DFT results

Crystal & Space group & Method & Remark & Result \\
\hline
ScB$_7$N$_8$ & Cm, no. 8 & PBE+D3(BJ) & - & unit cell volume (Z = 2) 301.1 Å³; volume per atom 9.410 Å³ \\
Zn$_2$Cu$_4$Y & I4/mmm, no. 139 & r2SCAN & - & unit cell volume 202.1 Å³; number of formula units Z 2 \\
potassium tetrafluoroaurate(III) (KAuF$_4$) & I4/mcm, no. 140 & SevenNet-l3i5 (machine-learned potential) & - & unit cell volume 441.8 Å³; number of atoms in the cell 24; volume per atom 18.41 Å³ \\
LuAuOS & Cmme & PBEsol & - & unit cell volume 265.4 Å³; number of atoms in the cell 16 \\
copper(II) hexafluorozirconate (CuZrF$_6$) & C2/m, no. 12 & r2SCAN & - & unit cell volume 253.5 Å³; number of atoms in the cell 16 \\
VMoS$_4$ & P-6m2, no. 187 & PBE+D3(BJ) & - & unit cell volume 101.0 Å³; number of atoms in the cell 6 \\
Cd$_2$La$_3$ & I4/mmm, no. 139 & PBEsol & - & unit cell volume 293.9 Å³; number of atoms in the cell 10; volume per atom 29.39 Å³ \\
vysotskite (palladium(II) sulfide) & P4$_2$/m, no. 84 & r2SCAN & - & unit cell volume 279.5 Å³; number of formula units Z 8; volume per atom 17.47 Å³ \\
W2TiCr3 & Amm2 & MACE-MPA-0 (machine-learned potential) & - & unit cell volume (Z = 2) 166.8 Å³ \\
FeCaB$_4$ & Cmmm, no. 65 & r2SCAN & - & unit cell volume 226.1 Å³; number of formula units Z 4 \\
Cu$_4$LiNa$_3$S$_4$ & C2/m, no. 12 & HSE06 & - & unit cell volume (24 atoms) 415.2 Å³ \\
Ca$_2$SeTe & P4/mmm, no. 123 & PBEsol & - & unit cell volume 113.3 Å³; number of atoms in the cell 4 \\
Ni$_6$TaSi & P4/mmm, no. 123 & PET-OMat-S (machine-learned potential) & - & unit cell volume 92.27 Å³; number of formula units Z 1; volume per atom 11.53 Å³ \\
B13O2 & R-3m & MACE-MPA-0 (machine-learned potential) & doubtful: it relaxed to a cell whose proportions differ from the given one's by over 8% & unit cell volume (hexagonal axes, Z = 3) 329.2 Å³ \\
Sc4Ga2O & I4/mmm & MACE-MPA-0 (machine-learned potential) & - & unit cell volume (Z = 2) 259.6 Å³ \\
NbWO4 & I-4m2 & PBE & - & unit cell volume (Z = 2) 137.1 Å³ \\
Rh$_2$TeO$_6$ & Pnnm, no. 58 & r²SCAN+U & - & unit cell volume 194.8 Å³; number of formula units Z 2; volume per atom 10.82 Å³ \\
SnSi5 & P3m1 & r2SCAN & - & unit cell volume (6 atoms) 133.9 Å³; volume per atom 22.32 Å³ \\
vanadium(III) iodide (VI$_3$) & P6$_3$/mcm, no. 193 & r²SCAN+U+rVV10 & - & unit cell volume (Z = 2) 286.9 Å³ \\
CsNa$_3$P$_4$O$_{12}$·4H$_2$O & Imm2, no. 44 & r²SCAN+rVV10 & - & unit cell volume 756.5 Å³; number of formula units Z 2; volume per atom 11.82 Å³ \\
atokite (SnPd$_3$) & - & r²SCAN+D3 & - & unit cell volume (4 atoms) 62.96 Å³; volume per atom 15.74 Å³ \\
Lu$_4$O & Pm-3m, no. 221 & HSE06 & - & unit cell volume 113.9 Å³; number of formula units Z 1; volume per atom 22.77 Å³ \\
ErTbTi2Fe22 & Cm & PBE & - & unit cell volume (Z = 2) 673.4 Å³; volume per atom 12.95 Å³ \\
MnFe5Ni6 & Cmmm & r2SCAN & - & unit cell volume 272.6 Å³; number of formula units Z 2 \\